Calculated properties

Compound  Space group  Theory  Barrier height for polarisation switching, upper bound [meV atom⁻¹]  Potential-well depth of the polar phase (upper limit) [meV atom⁻¹]  Energy of the nonpolar reference structure relative to the polar phase [meV atom⁻¹]
monoclinic In3HfF9  Cc, no. 9  r2SCAN  51.4  51.4  51.4